We ran DFT (r2SCAN) on LaPd8P2 (C2/m) and found that its mean Bader basin volume V_Bader of La is 20.1 Å3, its mean Bader basin volume V_Bader of Pd is 16.5 Å3 and its mean Bader basin volume V_Bader of P is 13.3 Å3.